Computed values

At the DFT (r2SCAN) level, Hf2Zn3Ga3 in Pmmm shows a shear modulus of 79.3 GPa, a Young's modulus (Y) of 194 GPa, a transverse contraction ratio of 0.23, a ρ_calc of 9.86 g/cc, a B of 118 GPa and a universal anisotropy of 0.01.
At the r2SCAN+rVV10 level, Ba2AuS3 in Immm shows a shear modulus of 26.1 GPa, a Young's modulus (Y) of 66.9 GPa, a transverse contraction ratio of 0.28, a ρ_calc of 5.68 g/cc, a B of 49.5 GPa and a universal anisotropy of 1.1.
At the DFT (r2SCAN) level, Li5GaS4 in No. 11 shows a shear modulus of 16.5 GPa, a Young's modulus (Y) of 42.9 GPa, a transverse contraction ratio of 0.30, a ρ_calc of 2.30 g/cc, a B of 35.3 GPa and a universal anisotropy of 3.5.
According to DFT (r2SCAN), ErPdGe in Imm2 has a shear modulus of 51.0 GPa, a Young's modulus (Y) of 133 GPa, a transverse contraction ratio of 0.30, a ρ_calc of 10.1 g/cc, a B of 110 GPa and a universal anisotropy of 0.23.
At the r2SCAN+U level, Ba2Ti6O13 in C2/m shows a shear modulus of 70 GPa and a Young's modulus (Y) of 178 GPa.
At the DFT (r2SCAN) level, Ca2Sb2O6(O2) in No. 2 shows a shear modulus of 36.6 GPa, a Young's modulus (Y) of 98.0 GPa, a transverse contraction ratio of 0.34, a ρ_calc of 4.40 g/cc, a B of 97.1 GPa and a universal anisotropy of 3.3.
At the r2SCAN+rVV10 level, GaPSe4 in No. 15 shows a shear modulus of 7.6 GPa, a Young's modulus (Y) of 19.5 GPa, a transverse contraction ratio of 0.29, a ρ_calc of 4.14 g/cc, a B of 12.3 GPa and a universal anisotropy of 7.5.
According to DFT (r2SCAN), La4FeRu3As4O4 in No. 111 has a shear modulus of 51.2 GPa, a Young's modulus (Y) of 131 GPa, a transverse contraction ratio of 0.28, a ρ_calc of 7.31 g/cc, a B of 96.6 GPa and a universal anisotropy of 0.52.
According to r2SCAN+rVV10, Sr4BiSbO in No. 107 has a shear modulus of 28.5 GPa, a Young's modulus (Y) of 69.5 GPa, a transverse contraction ratio of 0.22, a ρ_calc of 5.36 g/cc, a B of 40.9 GPa and a universal anisotropy of 0.24.
According to DFT (r2SCAN), Sr2PN3 in No. 63 has a shear modulus of 61.7 GPa, a Young's modulus (Y) of 156 GPa, a transverse contraction ratio of 0.26, a ρ_calc of 4.55 g/cc, a B of 109 GPa and a universal anisotropy of 0.93.
According to r2SCAN+rVV10, NaSe2 in I-42d has a shear modulus of 9.7 GPa, a Young's modulus (Y) of 25.5 GPa, a transverse contraction ratio of 0.32, a ρ_calc of 3.89 g/cc, a B of 23.0 GPa and a universal anisotropy of 0.10.
At the r2SCAN+rVV10 level, C4H4O5N in No. 2 shows a shear modulus of 10.6 GPa, a Young's modulus (Y) of 27.5 GPa, a transverse contraction ratio of 0.30, a ρ_calc of 1.90 g/cc, a B of 18.4 GPa and a universal anisotropy of 16.